With DFT-HSE06, we obtain for LiBaBiS3 [P21/m] a computed band gap Eg of 2.48 eV.

With DFT-HSE06, we obtain for rhombohedral Ba7SrCu7CoO24 [R3m] a computed band gap Eg of 0.00 eV.

With DFT-HSE06, we obtain for monoclinic C12H6F6N2O [C2/c] a computed band gap Eg of 4.58 eV.

Calculations on monoclinic sodium holmium erbium sulfide (Na2HoErS4) [P2/m] with DFT-HSE06 (remark: 4f levels left out) yield a computed band gap Eg of 3.23 eV.

With DFT (LDA), we obtain for α-Bi2SeO5 [Aem2] (+0.8% biaxial strain in the (100) plane) a computed band gap Eg of 2.67 eV.

Calculations on rhombohedral lead technetium oxide (PbTc2O6) [R-3m] with DFT-HSE06 yield a computed band gap Eg of 0.00 eV.

Calculations on monoclinic HfSn2S5Se [Cm] with DFT-HSE06 yield a computed band gap Eg of 1.36 eV.

Calculations on monoclinic CaV(AsO4)2 [C2/m] with DFT-HSE06 yield a computed band gap Eg of 3.16 eV.

Calculations on Ba2AlTaO6 [Fm-3m] with DFT-HSE06 yield a computed band gap Eg of 5.17 eV.

Calculations on tetragonal AgGa2AsSe2 [I-4m2] with DFT-HSE06 yield a computed band gap Eg of 0.92 eV.

With DFT-HSE06, we obtain for trigonal Rb2ZrAs2S6 [P-3] a computed band gap Eg of 2.49 eV.

With PBEsol+DMFT, we obtain for rhombohedral Li3CrO3H3 [R3] (lattice fixed to that of Li3MoO3H3) a computed band gap Eg of 1.69 eV.

Calculations on CsCl-type ScIr with DFT-HSE06 yield a computed band gap Eg of 0.00 eV.

With DFT-HSE06, we obtain for cubic cesium vanadium chloride (CsVCl6) [F-43m] a computed band gap Eg of 2.16 eV.

With DFT-r2SCAN, we obtain for triclinic CaLa3Y3 intermetallic [P-1] a computed band gap Eg of 0.00 eV.

Calculations on monoclinic CsLaSiSe4 [P21] with r2SCAN+rVV10 yield a computed band gap Eg of 2.68 eV.

With PBE0, we obtain for AgCd2GaS4 [Pmn21] (on the r2SCAN structure) a computed band gap Eg of 2.88 eV. Experiment gives AgCd2GaS4 (Pmn21) an optical gap of 2.15 eV (orthorhombic, 300 K).

With DFT-HSE06, we obtain for monoclinic magnesium cadmium telluride (MgCd2Te3) [C2] (+4.5% [100]/[010] shear strain) a computed band gap Eg of 1.48 eV.

Calculations on triclinic FeGe(OH)6 [P1] with revTPSS yield a computed band gap Eg of 0.77 eV.

Calculations on BaSi2-type strontium digermanide with DFT-HSE06 yield a computed band gap Eg of 0.80 eV.

With DFT-HSE06, we obtain for TiMoSeTe3 [P-6m2] a computed band gap Eg of 0.00 eV.

With DFT-r2SCAN, we obtain for monoclinic hafnium zirconium ruthenium nitride (HfZrRu2N4) [P2/m] a computed band gap Eg of 0.60 eV.

With B3LYP, we obtain for Ba8Sn4S15 [Pca21] a computed band gap Eg of 3.32 eV. When it is measured, the band gap is 2.31 eV (orthorhombic).

With DFT-HSE06, we obtain for orthorhombic calcium tantalum nitride (CaTa4N6) [Cmcm] a computed band gap Eg of 0.00 eV.